First-principles data

Within r2SCAN+U, NaMgCrF6 [P-31c, No. 163] is found to have an E above hull of 7 meV per atom and a mass density of 3.18 g/cm^3.
Within r2SCAN+rVV10, MgZn2Cl6 [Ibam, No. 72] is found to have an E above hull of 57 meV per atom, an energy of cohesion of 3.09 eV atom⁻¹ and a mass density of 2.56 g/cm^3.
NaEuCu2F8 [I422] was studied in r2SCAN+U, where its E above hull equals 0.0 meV per atom and its mass density equals 5.01 g/cm^3.
Within r2SCAN+rVV10, Ca(NH3)2Br2 [C2/m] is found to have an E above hull of 0.0 meV per atom, an energy of cohesion of 3.57 eV atom⁻¹ and a mass density of 2.31 g/cm^3.
Within r2SCAN+rVV10, Cs8BeZr6Br20 [Fm-3m] is found to have an E above hull of 0.0 meV per atom, an energy of cohesion of 3.93 eV atom⁻¹ and a mass density of 4.27 g/cm^3.
BiScCr2O6 [R3, No. 146] was studied in r2SCAN+U, where its E above hull equals 71 meV per atom, its mass density equals 6.69 g/cm^3 and its formation enthalpy with spin-orbit coupling equals -2.398 eV atom⁻¹.
Li2HfZrPt2Ga2 [P-4m2, No. 115] was studied in DFT (r2SCAN), where its E above hull equals 0.0 meV per atom, its energy of cohesion equals 4.94 eV atom⁻¹, its mass density equals 10.85 g/cm^3 and its formation enthalpy with spin-orbit coupling equals -0.908 eV atom⁻¹.
FrSbO3 [R-3, No. 148] was studied in r2SCAN+rVV10, where its E above hull equals 0.0 meV per atom, its mass density equals 6.07 g/cm^3 and its formation enthalpy with spin-orbit coupling equals -1.723 eV atom⁻¹.
α-FeF3 was studied in r2SCAN+U, where its E above hull equals 0.0 meV per atom and its mass density equals 3.66 g/cm^3. When it is measured, the density is 3.52 g/cm³ (293 K).
YTaON2 [P1, No. 1] was studied in DFT (r2SCAN), where its E above hull equals 3 meV per atom, its energy of cohesion equals 7.14 eV atom⁻¹, its mass density equals 8.43 g/cm^3 and its formation enthalpy with spin-orbit coupling equals -2.243 eV atom⁻¹.
Within r2SCAN+U, SrV2O(PO4)2 [Pnma, No. 62] is found to have an E above hull of 0.0 meV per atom and a mass density of 3.73 g/cm^3.
Within DFT (r2SCAN), CuGe2P3 [Cc, No. 9] is found to have an E above hull of 0.0 meV per atom, an energy of cohesion of 3.78 eV atom⁻¹ and a mass density of 4.37 g/cm^3. When CuGe2P3 (phase not stated) is measured, the density is 4.318 g/cm³.
SrCa3N2I2 [P3m1] was studied in DFT (r2SCAN), where its E above hull equals 10 meV per atom, its energy of cohesion equals 3.87 eV atom⁻¹, its mass density equals 4.28 g/cm^3 and its formation enthalpy with spin-orbit coupling equals -1.343 eV atom⁻¹.
FrUF6 [R-3, No. 148] was studied in r2SCAN+U, where its E above hull equals 0.0 meV per atom and its mass density equals 5.89 g/cm^3.
Within DFT (r2SCAN), Li2Cd3(SeO3)4 [P-1] is found to have an E above hull of 1 meV per atom, an energy of cohesion of 3.69 eV atom⁻¹ and a mass density of 4.60 g/cm^3.
Within r2SCAN+rVV10, C10H17N3PbS2 [P-1, No. 2] is found to have an E above hull of 140 meV per atom, an energy of cohesion of 4.39 eV atom⁻¹, a mass density of 2.34 g/cm^3 and a formation enthalpy with spin-orbit coupling of -0.121 eV atom⁻¹.
Na3ErSc2Se6 [C2/m] was studied in DFT (r2SCAN) (remark: 4f levels left out), where its E above hull equals 4 meV per atom and its mass density equals 4.68 g/cm^3.
Within DFT (r2SCAN), K2Mo2O3(O2)4·4H2O [P-1, No. 2] is found to have an E above hull of 109 meV per atom, an energy of cohesion of 4.03 eV atom⁻¹ and a mass density of 2.71 g/cm^3.
KYF4 [P31, No. 144] was studied in DFT (r2SCAN), where its E above hull equals 14 meV per atom, its energy of cohesion equals 5.42 eV atom⁻¹ and its mass density equals 3.50 g/cm^3. As measured, KYF4 (phase not stated) has a density of 3.6 g/cm³.
KMn(HCO2)3 [C2/c, No. 15] was studied in r2SCAN+U, where its E above hull equals 114 meV per atom and its mass density equals 2.21 g/cm^3.
Within r2SCAN+rVV10, C3H13Cl2N3OPt [P-1, No. 2] is found to have an E above hull of 129 meV per atom, an energy of cohesion of 3.90 eV atom⁻¹, a mass density of 2.79 g/cm^3 and a formation enthalpy with spin-orbit coupling of -0.443 eV atom⁻¹.
SrThV2O8 [I-4m2] was studied in DFT (r2SCAN), where its E above hull equals 0.0 meV per atom, its energy of cohesion equals 6.54 eV atom⁻¹, its mass density equals 5.12 g/cm^3 and its formation enthalpy with spin-orbit coupling equals -3.227 eV atom⁻¹.
CsCrVCl6 [P312, No. 149] was studied in r2SCAN+U+rVV10, where its E above hull equals 42 meV per atom and its mass density equals 2.81 g/cm^3.
Within r2SCAN+rVV10, Cs2KUTe4 [P2/m] is found to have an E above hull of 68 meV per atom, an energy of cohesion of 3.45 eV atom⁻¹, a mass density of 5.09 g/cm^3 and a formation enthalpy with spin-orbit coupling of -1.149 eV atom⁻¹.
Within r2SCAN+rVV10, RbNpPo2 [R-3m, No. 166] (remark: Three compounds that might be among its lowest competing phases, Np5Po3 (structure by analogy, space group P6_3/mcm, with 16 atoms in its primitive cell), Np3Po4 (structure by analogy, space group I-43d, with 14 atoms in its primitive cell) and Np2Po3 (structure by analogy, space group I-42d, with 40 atoms in its primitive cell), went uncalculated, so the energy above the hull may be too low) is found to have an E above hull of 0.0 meV per atom.
K2TiF5 [Pnma, No. 62] was studied in r2SCAN+U, where its E above hull equals 10 meV per atom and its mass density equals 3.02 g/cm^3.
Within DFT (r2SCAN), SrGa2O4 [I-42d, No. 122] is found to have an E above hull of 97 meV per atom, an energy of cohesion of 5.05 eV atom⁻¹ and a mass density of 5.16 g/cm^3.
Mg5HgBr12 [C2/m] was studied in r2SCAN+rVV10, where its E above hull equals 10 meV per atom, its energy of cohesion equals 3.04 eV atom⁻¹, its mass density equals 4.37 g/cm^3 and its formation enthalpy with spin-orbit coupling equals -1.501 eV atom⁻¹.
Within r2SCAN+rVV10, C30H44N2O4 [P-1] is found to have an E above hull of 132 meV per atom, an energy of cohesion of 4.62 eV atom⁻¹ and a mass density of 1.28 g/cm^3.
Na4MoO5 [P-1, No. 2] was studied in DFT (r2SCAN), where its E above hull equals 0.0 meV per atom, its energy of cohesion equals 4.47 eV atom⁻¹ and its mass density equals 3.58 g/cm^3.
Na2LiI3 [Immm, No. 71] was studied in r2SCAN+rVV10, where its E above hull equals 10 meV per atom, its energy of cohesion equals 2.80 eV atom⁻¹, its mass density equals 3.91 g/cm^3 and its formation enthalpy with spin-orbit coupling equals -1.412 eV atom⁻¹.
FeBr3 [P1, No. 1] was studied in r2SCAN+U+rVV10, where its E above hull equals 85 meV per atom and its mass density equals 3.85 g/cm^3. Measurements on FeBr3 (hexagonal, R-3) find a density of 4.5 g/cm³.